DFT results

| Compound | Symmetry | Functional | Result |
|---|---|---|---|
| CdHgZnSe3 | Pmm2 | r2SCAN meta-GGA | volume of the unit cell (Z = 2) 322.1 Å³ |
| Pt3CoSi4 | P21/m | GGA-PBEsol | unit cell volume (Z = 2) 223.7 Å³ |
| trigonal Na<sub>2</sub>Pd<sub>2</sub>Sn | P-3m1, no. 164 | r2SCAN meta-GGA | cell volume 416.0 Å³; number of formula units Z 4 |
| orthorhombic elemental silicon | P222<sub>1</sub>, no. 17 | r2SCAN meta-GGA | unit cell volume 373.3 Å³; number of atoms in the cell 18; volume per atom 20.74 Å³ |
| triclinic Al<sub>2</sub>Si<sub>2</sub>S<sub>3</sub>O<sub>3</sub> | P1, no. 1 | GGA-PBEsol | cell volume V (10 atoms) 143.1 Å³ |
| orthorhombic YbAlB<sub>4</sub> | Pbam, no. 55 | r2SCAN meta-GGA | cell volume V 237.6 Å³; number of formula units Z 4 |
| trigonal Ge<sub>3</sub>S<sub>2</sub>Te<sub>4</sub> | P3m1, no. 156 | r2SCAN+rVV10 | conventional cell volume 228.4 Å³; number of atoms in the cell 9 |
| orthorhombic Rb<sub>3</sub>PdMnO<sub>4</sub> | Cmcm, no. 63 | PBE+U | volume of the unit cell 723.6 Å³; number of atoms in the cell 36 |